First-principles data

Si0.74H0.26 glass (1.986 g/cc) by r²SCAN+rVV10 (remark: a learned potential made the glass) => pressure 0.7 GPa
B0.39N0.26H0.35 glass (2.630 g/cc) by r²SCAN+rVV10 (remark: a learned potential made the glass; the glass is under strong stress) => pressure 33.0 GPa